Calculated properties

According to DFT-r2SCAN, Zr₅NbZn₄ (No. 123) has a DOS at E_F of 0.67 per eV per atom.

At the r²SCAN+rVV10 level, BiMoS (C2/m) shows a DOS at E_F of 0.25 per eV per atom.

At the DFT-r2SCAN level, Ca₂LaSi₄ (No. 71) shows a DOS at E_F of 0.41 per eV per atom.

According to DFT-r2SCAN, Ti₆Pb₂O (No. 164) has a DOS at E_F of 0.77 per eV per atom.

According to r²SCAN+rVV10, Ba₁₂In₃O₄ (No. 204) has a DOS at E_F of 0.55 per eV per atom.

According to DFT-r2SCAN, Sr₂ZnGaN (No. 11) has a DOS at E_F of 0.26 per eV per atom.

At the DFT-r2SCAN level, Sc₆NiCu₅ (No. 65) shows a DOS at E_F of 0.62 per eV per atom.

According to r²SCAN+rVV10, Ba2AlSbAs (P21/m) has a DOS at E_F of 0.36 per eV per atom.

At the DFT-r2SCAN level, KCu₂F₈ (No. 97) shows a DOS at E_F of 0.94 per eV per atom.

According to r²SCAN+rVV10, Ba₃PAt₂ (No. 12) has a DOS at E_F of 0.49 per eV per atom.

At the DFT-r2SCAN level, HfCu₃Si₂ (No. 12) shows a DOS at E_F of 0.24 per eV per atom.

According to r²SCAN+rVV10, Y₅Mn₂Te₂ (No. 63) has a DOS at E_F of 0.51 per eV per atom.

At the DFT-r2SCAN level, BaYSi4 (Pbam) shows a DOS at E_F of 0.41 per eV per atom.

At the DFT-r2SCAN level, Pd₆CuAs (No. 139) shows a DOS at E_F of 0.51 per eV per atom.

At the r²SCAN+U level, Ag₃NiBr₂F₆ (No. 12) shows a DOS at E_F of 0.19 per eV per atom.

At the DFT-r2SCAN level, Nb₅W₄Mn (No. 123) shows a DOS at E_F of 0.64 per eV per atom.

According to r²SCAN+rVV10, La₄As₂TeS (No. 74) has a DOS at E_F of 0.38 per eV per atom.

According to DFT-r2SCAN, BaAu₂GaGe (No. 119) has a DOS at E_F of 0.44 per eV per atom.

At the DFT-r2SCAN level, Pd₈CuAl₂ (No. 12) shows a DOS at E_F of 0.39 per eV per atom.

According to DFT-r2SCAN, Hf₂N (No. 141) has a DOS at E_F of 0.43 per eV per atom.

At the DFT-r2SCAN level, Sr₃RhAu (No. 14) shows a DOS at E_F of 0.40 per eV per atom.

At the DFT-r2SCAN level, Y₂CoGe (No. 38) shows a DOS at E_F of 0.61 per eV per atom.

At the DFT-r2SCAN level, Sc5Al4 (P63/mcm) shows a DOS at E_F of 0.84 per eV per atom.

According to DFT-r2SCAN, RhPd₂Sb₆ (No. 162) has a DOS at E_F of 0.40 per eV per atom.